1. Mg12In6Al (R-3): r2SCAN (remark: metallic, and in good metals electrons carry most of the heat) bulk-to-shear modulus ratio 3.75, vl 3.82 km s⁻¹, vt 1.69 km s⁻¹, mean sound velocity vm 1.91 km s⁻¹, Debye temperature (ΘD) 199 K, lower limit of lattice thermal conductivity 0.49 W/(m·K)
2. Ba3In4O9 (R32), free holes: r2SCAN+SOC maximum power factor per unit relaxation time (PF/τ) at room temperature 30 ×10¹⁰ W/(m K² s), maximum power factor per unit relaxation time (PF/τ) at 600 K 34 ×10¹⁰ W/(m K² s), maximum power factor per unit relaxation time (PF/τ) at 900 K 37 ×10¹⁰ W/(m K² s)
3. NaBaRu2O8 (C2/m): HSE06 max. abs. magnetic moment per Ru atom (within atomic spheres) 0.64 Bohr magnetons, max. abs. magnetic moment per O atom (within atomic spheres) 0.15 Bohr magnetons
4. Ti3CuGa2 (P4/mmm): r2SCAN Ti 3d PDOS at EF (states/eV/Ti atom) 0.75, Cu 3d PDOS at EF (states/eV/Cu atom) 0.13, Ga 4s PDOS at EF (states/eV/Ga atom) 0.011, Ga 4p PDOS at EF (states/eV/Ga atom) 0.13
5. RbGd2Ag3Te5 (Cmcm): HSE06 calculated band gap Eg 1.5 eV
6. Fe3Ni (P4/mmm): r2SCAN Im ε_inter at ħω = 0.5 eV 38, Im ε_inter at ħω = 0.75 eV 38, Im ε_inter at ħω = 1 eV 39, Im ε_inter at ħω = 1.25 eV 24, Im ε_inter at ħω = 1.5 eV 22, Im ε_inter at ħω = 2 eV 16
7. defect spinel Zn2Ti3O8, titanium on the zinc site, growth conditions most conducive to defect formation: r2SCAN with HSE06 band edges (remark: further charges may be stable) defect formation energy with EF halfway between the VBM and CBM -2.04 eV
8. Y8Si3Te4Se (R-3m): r2SCAN+rVV10 D(EF) with spin-orbit interaction 0.27 per eV per atom
9. Sc2Ir3Ge (R-3m): r2SCAN B0 205 GPa
10. Au4Cu5Zn, (100) thin film, thickness t ≈ 13 Å (ordered-cell indices), Pt substitution at the outermost Au sites: HSE06 electronic density of states near the Fermi level (within about 0.2 eV) 0.241 states/eV per atom
11. BaInF5 (C2/c): r2SCAN stiffness coefficient c11 115 GPa, stiffness coefficient c12 22.4 GPa, stiffness coefficient c13 44.9 GPa, stiffness coefficient c22 92.6 GPa, stiffness coefficient c23 45.8 GPa, stiffness coefficient c33 80.4 GPa
12. Ba3Rh2HfO9 (P-3m1): r2SCAN average phonon frequency 283 cm⁻¹, Debye temperature θD from the average phonon frequency 543 K, maximum phonon gap width Δω_max 161 cm⁻¹, E_ZPE 52.7 meV per atom, specific isochoric heat capacity cv at T = 298 K 0.332 J g⁻¹ K⁻¹
13. amorphous In59Sn41 oxide: r2SCAN+rVV10 (remark: a learned potential made the glass; this method failed its lab check; its conductivities tend to be low) κAF(300 K) 0.796 W/(m·K), α(300 K) 0.324 mm²/s
14. MgCd7Te8 (F-43m), (110) face, terminated by MgCd3Te4 over Cd4Te4, from the bulk band edges: r2SCAN+rVV10 surface electron affinity (EA) 4.2 eV
15. CaPtSn (P-62m), (11-21) surface: r2SCAN surface energy γ 0.8 J/m2
16. LaZrS3 (Cmcm): r2SCAN small-sphere absorption in water over the 400–700 nm range 6.0 μm²/μm³, small-sphere absorption in water over the 700–1350 nm range 11 μm²/μm³
17. Ca3GaO (Pm-3m), (001) plane strained biaxially by +1.6%: HSEsol (remark: doubtful) lowest zone-centre optic mode frequency (negative when imaginary) 108.0 cm⁻¹
18. Ti6GaGe (P-6m2): r2SCAN volume 16 Å^3/atom
19. Au2HPS4 (P1): r2SCAN (remark: doubtful) CBM effective mass 0.88 m_0
20. GaTeCl (Pnnm), 300 K: r2SCAN+rVV10 a-axis κph within one 100 nm crystallite 1.7 W/(m·K), b-axis lattice thermal conductivity of a single 100 nm grain 0.45 W/(m·K), c-axis lattice thermal conductivity of a single 100 nm grain 2.5 W/(m·K)
21. LiPdF4 (P2_1/c): r2SCAN number of electrons in occupied 4d states per Pd atom 7.9, Pd 4d-band center vs. VBM (occupied states) -2.77 eV, number of electrons in occupied 2p states per F atom 5.6, F 2p-band center vs. VBM (occupied states) -3.66 eV
22. Y3MnGaS7 (P6_3): r2SCAN number of electrons in occupied 4d states per Y atom 1.7, number of electrons in occupied 3d states per Mn atom 5.3, Mn 3d-band center vs. VBM (occupied states) -2.72 eV, number of electrons in occupied 4s states per Ga atom 0.9, Ga 4s-band center vs. VBM (occupied states) -8.24 eV, number of electrons in occupied 4p states per Ga atom 1.7
23. TiB deposited on ZnTe(001): r2SCAN with HSE06 band edges (remark: this method failed its lab check) Ec − EF at the interface 1.64 eV, EF − Ev at the interface 0.32 eV
24. Cu6GeMoS8 (P6_3mc), 300 K: r2SCAN cutoff frequency for 50% of the phonon heat transport 37 cm⁻¹, cutoff frequency for 90% of the phonon heat transport 55 cm⁻¹